Li3Bi (Fm-3m) (on the lattice of Li3Sb) was studied in r2SCAN+D3(BJ), where its theoretical band gap equals 0.81 eV. In the lab, unstrained Li3Bi (Fm-3m) shows a band gap of 0.7 eV (thermal gap).

zinc blende cadmium sulfide (-2.4% biaxial strain in the (001) plane) was studied in GW (G0W0@PBE), where its theoretical band gap equals 1.89 eV. Experimentally, unstrained CdS (sphalerite, F-43m) has a band gap of 2.42 eV (298 K).